DFT results

Compound, Space group, Functional, Calculated smallest direct gap [eV]
ZrRuSe, F-43m, HSE, 0.59